## hexagonal TmFeO3 (P63cm)
r²SCAN+U and PBEsol+U results
static dielectric constant: 15.5